Calculated properties

Li2PbGeCl6 in R3 | HISS | volume of the unit cell (hexagonal axes, 30 atoms) 752.7 Å³ | volume per atom 25.09 Å³
TaTiVCu in Ama2 | HSE03 | volume of the unit cell 238.9 Å³ | number of formula units Z 4
PdZnAl in F4̄3m | MACE-MPA-0 (machine-learned potential) | volume of the unit cell 210.5 Å³ | number of formula units Z 4 | volume per atom 17.54 Å³
NaBiW2O8 in I-4 | r2SCAN | volume of the unit cell (Z = 2) 317.8 Å³